With r2SCAN+rVV10, we obtain for L21 ZnCo₂Ge a total magnetization of 0.00 μB per formula unit. With DFT-r2SCAN, we obtain for YPtSi3 (I4mm) a total magnetization of 0.00 μB per formula unit. With r2SCAN+rVV10, we obtain for the silver indium aluminum selenide Ag₂InAlSe₄ (I4̄) a total magnetization of 0.00 μB per formula unit. With DFT-PBE, we obtain for the rubidium chromium oxide RbCr₂O₆ (Fd3̄m) (remark: another spin order may be lower) a total magnetization of 0.96 μB per formula unit. With DFT-r2SCAN, we obtain for the thallium mercury fluoride TlHgF₃ (Pm3̄m) a total magnetization of 0.00 μB per formula unit. Calculations on CoCs₅SeO₂ (P4/mmm) with MS1 (remark: another spin order may be lower) yield a total magnetization of 2.00 μB per formula unit. With DFT-r2SCAN, we obtain for the La-Rh-Pb compound La₂Rh₂Pb (Cmmm) a total magnetization of 0.00 μB per formula unit. With r2SCAN+rVV10, we obtain for the Th-Mn-Al compound ThMnAl (Imma) a total magnetization of 0.00 μB per formula unit. With DFT-r2SCAN, we obtain for Ge₂P₂S (Cmc2₁) a total magnetization of 0.00 μB per formula unit. With DFT-r2SCAN, we obtain for the gallium aluminum phosphide GaAl₃P₄ (P4̄3m) a total magnetization of 0.00 μB per formula unit. Calculations on FeCrOs₂Sb₆As₂ (Cm) with DFT-PBE (remark: doubtful; another spin order may be lower) yield a total magnetization of 1.83 μB per formula unit. Calculations on La6IrO12 (R-3) with r2SCAN+rVV10 yield a total magnetization of 0.00 μB per formula unit. With DFT-PBEsol, we obtain for the manganese nickel carbide Mn₃NiC (P4/mmm) (remark: doubtful; another spin order may be lower) a total magnetization of 0.89 μB per formula unit. With DFT-HSE06, we obtain for the lead iron oxide PbFe₂O₄ (P2₁) a total magnetization of 0.00 μB per formula unit. Calculations on the copper beryllium gallium selenide CuBe₂GaSe₄ (I4̄2m) with r2SCAN+rVV10 yield a total magnetization of 0.00 μB per formula unit. Calculations on the magnesium tungsten oxide Mg₃WO₆ (P2₁/c) with r2SCANh yield a total magnetization of 0.00 μB per formula unit. Calculations on the Yb-Ga-Al compound YbGaAl (P3̄m1) with DFT-r2SCAN yield a total magnetization of 0.00 μB per formula unit. Calculations on ScSn2TaO6 (R3m) with DFT-r2SCAN yield a total magnetization of 0.00 μB per formula unit. With optB86b-vdW, we obtain for the tantalum telluride Ta₂Te (P4/nmm) a total magnetization of 0.00 μB per formula unit. Calculations on the lithium barium iridium oxide LiBa₃Ir₂O₉ (P6₃/mmc) with DFT-PBEsol yield a total magnetization of 0.00 μB per formula unit. Calculations on the potassium cobalt iron oxide K₅Co₂Fe₃O₁₀ (I4̄) with r2SCAN+U yield a total magnetization of 2.0 μB per formula unit. With DFT-r2SCAN, we obtain for the magnesium thallium nickel fluoride MgTl₂NiF₇ (Imma) a total magnetization of 0.00 μB per formula unit. With r2SCAN+U, we obtain for the sodium vanadium oxide NaV₂O₄ (Ama2) a total magnetization of 0.00 μB per formula unit. Calculations on MnI2 (Fd-3m) with r2SCAN+U (remark: the magnetic order is undecided) yield a total magnetization of 5.00 μB per formula unit. With DFT-r2SCAN, we obtain for RuIrCo3 (Imm2) (remark: another spin order may be lower) a total magnetization of 5.84 μB per formula unit. Calculations on Bi3Al2Te3I2Br7 (Cm) with rev-vdW-DF2 yield a total magnetization of 0.00 μB per formula unit. Calculations on the Mn-Co-Ga compound MnCo₂Ga₃ (P4/mmm) with DFT-r2SCAN yield a total magnetization of 0.00 μB per formula unit. Calculations on the Ta-Cr-Mo-Fe compound Ta₂Cr₂MoFe (C2/m) with DFT-PBEsol (remark: another spin order may be lower) yield a total magnetization of 1.81 μB per formula unit. With r2SCAN+rVV10, we obtain for La₄CTe₄ (P4̄3m) a total magnetization of 0.00 μB per formula unit. With r2SCAN+rVV10, we obtain for LiPO₃ (Cc) a total magnetization of 0.00 μB per formula unit. With DFT-PBE, we obtain for L12 PdFe3 (Pm-3m) a total magnetization of 8.55 μB per formula unit. Calculations on the thorium cobalt germanide ThCoGe (Pnma) with DFT-r2SCAN yield a total magnetization of 0.95 μB per formula unit.